r2SCAN+U run on YFeO3 (P63/mmc) finished: electric field gradient Vzz at Y = 11.7 ×10²¹ V/m², electric field gradient asymmetry η at the yttrium nucleus = 0.00, electric field gradient Vzz at Fe = -10.7 ×10²¹ V/m², electric field gradient asymmetry η at the iron nucleus = 0.24